At the r²SCAN+rVV10 with HSE06 band edges level, fluorine substituting for oxygen in C6H6NNaO3S [P21/c] (4e site (0.09, 0.24, 0.46)) shows a transition level ε(0/−) measured from the VBM of 2.72 eV and a transition level ε(0/−) measured down from the CBM of 1.41 eV.
According to HSE, C on N's site in w-BN [P63mc] has a transition level ε(0/−) measured from the VBM of 0.88 eV and a transition level ε(0/−) measured down from the CBM of 5.65 eV.
According to r²SCAN with HSE06 band edges, In on Cu's site in CuAu-ordered CuInS2 [P-4m2] (remark: further charges may be stable) has a transition level ε(2+/+) measured from the VBM of 1.08 eV, a transition level ε(2+/+) measured down from the CBM of 0.05 eV, a transition level ε(+/0) measured from the VBM of 1.11 eV and a transition level ε(+/0) measured down from the CBM of 0.01 eV.
According to HSE, fluorine substituting for oxygen in Al2B2BaO7 [R32] (at (0, 0, 0.5) on the 3b Wyckoff position) has a transition level ε(+/−) measured from the VBM of 5.48 eV and a transition level ε(+/−) measured down from the CBM of 0.90 eV.
According to r²SCAN, an aluminum vacancy in amorphous AlN (⟨…⟩ over sites) (remark: the same calculation in HSE06 failed its lab check in oxides; a learned potential made the glass) has a transition level ε(−/2−) measured from the VBM of 0.87 eV, a transition level ε(2−/3−) measured from the VBM of 1.22 eV and a transition level ε(−/3−) measured from the VBM of 1.05 eV.
At the DD-RSH-CAM level, a fluorine vacancy in FPSrZn [P4/nmm] shows a transition level ε(+/0) measured from the VBM of 2.23 eV and a transition level ε(+/0) measured down from the CBM of 0.02 eV.
According to DD-RSH-CAM, interstitial H in GeAt4O12 [P-1] has a transition level ε(+/−) measured from the VBM of 2.85 eV and a transition level ε(+/−) measured down from the CBM of 1.25 eV.
According to r²SCAN with HSE06 band edges, fluorine substituting for oxygen in bismuth copper selenium oxide [P4/nmm] has a transition level ε(+/0) measured from the VBM of 1.13 eV and a transition level ε(+/0) measured down from the CBM of 0.00 eV.
At the r²SCAN with HSE06 band edges level, nitrogen substituting for oxygen in ordered Cd0.2Zn0.8O [I-4m2] (crystallographic site 4f, (x, y, z) = (0, 0.5, 0.06)) shows a transition level ε(0/−) measured from the VBM of 1.64 eV and a transition level ε(0/−) measured down from the CBM of 0.25 eV.
At the r²SCAN+rVV10 with HSE06 band edges level, neodymium substituting for indium in CuGeInSe4 [I-4] (remark: 4f levels left out) shows a transition level ε(0/2−) measured from the VBM of 1.55 eV and a transition level ε(0/2−) measured down from the CBM of 0.19 eV.
According to DD-RSH-CAM, a bismuth vacancy in half-Heusler BiLaPd has a transition level ε(+/0) measured from the VBM of 0.25 eV and a transition level ε(+/0) measured down from the CBM of 0.01 eV.
According to r²SCAN with HSE06 band edges, a zinc antisite on the gallium site in zinc gallium sulfide [P-42m] (remark: further charges may be stable) has a transition level ε(0/−) measured from the VBM of 0.72 eV and a transition level ε(0/−) measured down from the CBM of 2.45 eV.
At the HSE level, zirconium substituting for yttrium in BiO3Y3 [C2/m] (on the 4i (0.13, 0, 0.9) site) (remark: further charges may be stable) shows a transition level ε(+/0) measured from the VBM of 0.20 eV, a transition level ε(+/0) measured down from the CBM of 0.51 eV, a transition level ε(0/−) measured from the VBM of 0.27 eV, a transition level ε(0/−) measured down from the CBM of 0.45 eV, a transition level ε(−/3−) measured from the VBM of 0.42 eV and a transition level ε(−/3−) measured down from the CBM of 0.29 eV.
At the HSE level, chlorine substituting for oxygen in divanadium pentoxide [C2/m] (on the 4i (0.15, 0, 0.48) site) (remark: further charges may be stable) shows a transition level ε(+/0) measured from the VBM of 2.37 eV and a transition level ε(+/0) measured down from the CBM of 0.77 eV.
According to r²SCAN+rVV10 with HSE06 band edges, an arsenic vacancy in As2Mg2Sr [P-3m1] (remark: further charges may be stable) has a transition level ε(2+/+) measured from the VBM of 0.31 eV, a transition level ε(2+/+) measured down from the CBM of 1.64 eV, a transition level ε(+/0) measured from the VBM of 1.92 eV and a transition level ε(+/0) measured down from the CBM of 0.03 eV.
According to r²SCAN+rVV10 with HSE06 band edges, an indium vacancy in In2SeTe2 [Cc] (site 4a: 0 0.09 0) has a transition level ε(+/−) measured from the VBM of 0.46 eV, a transition level ε(+/−) measured down from the CBM of 1.22 eV, a transition level ε(−/3−) measured from the VBM of 1.38 eV and a transition level ε(−/3−) measured down from the CBM of 0.30 eV.
At the r²SCAN with HSE06 band edges level, Y on Ba's site in Ba2Sn [Pnma] (site 4c at 0.15 0.25 0.58) (remark: further charges may be stable) shows a transition level ε(+/0) measured from the VBM of 0.36 eV and a transition level ε(+/0) measured down from the CBM of 0.01 eV.
At the r²SCAN with HSE06 band edges level, C on O's site in TeO3 [R-3c] (remark: further charges may be stable) shows a transition level ε(4+/3+) measured from the VBM of 1.30 eV, a transition level ε(4+/3+) measured down from the CBM of 1.63 eV, a transition level ε(3+/2+) measured from the VBM of 1.81 eV, a transition level ε(3+/2+) measured down from the CBM of 1.12 eV, a transition level ε(2+/+) measured from the VBM of 2.55 eV and a transition level ε(2+/+) measured down from the CBM of 0.38 eV.
At the HSE level, sodium substituting for calcium in orthorhombic dicalcium stannide (4c (0.16, 0.25, 0.57)) shows a transition level ε(0/−) measured from the VBM of 0.00 eV and a transition level ε(0/−) measured down from the CBM of 0.39 eV.
According to DD-RSH-CAM, interstitial H in Sn2TeSe6 [C2/m] has a transition level ε(+/0) measured from the VBM of 0.63 eV and a transition level ε(+/0) measured down from the CBM of 0.00 eV.
According to r²SCAN with HSE06 band edges, molybdenum substituting for niobium in Nb2O15P4 [P21] (site 2a: 0.22 0.98 0.9) (remark: Its formation energy is below zero at every Fermi level, so either the crystal takes up this defect in bulk, or a competing phase that would limit it isn't listed) has a transition level ε(+/0) measured from the VBM of 2.79 eV, a transition level ε(+/0) measured down from the CBM of 2.55 eV and a transition level ε(0/−) measured from the VBM of 5.18 eV.
At the HSE level, a scandium antisite on the tantalum site in wolframite-type scandium orthotantalate (remark: further charges may be stable) shows a transition level ε(−/2−) measured from the VBM of 1.34 eV and a transition level ε(−/2−) measured down from the CBM of 4.48 eV.
At the r²SCAN+rVV10 with HSE06 band edges level, a barium vacancy in ordered BaSe0.25S0.75 [Cmmm] (on the 4j site with fractional coordinates 0, 0.25, 0.5) (remark: further charges may be stable) shows a transition level ε(2+/−) measured from the VBM of 0.76 eV, a transition level ε(2+/−) measured down from the CBM of 2.23 eV, a transition level ε(−/2−) measured from the VBM of 1.07 eV and a transition level ε(−/2−) measured down from the CBM of 1.93 eV.
According to r²SCAN+rVV10 with HSE06 band edges, manganese substituting for gallium in ordered GaSb0.75As0.25 [I-42m] has a transition level ε(0/−) measured from the VBM of 0.20 eV and a transition level ε(0/−) measured down from the CBM of 0.67 eV.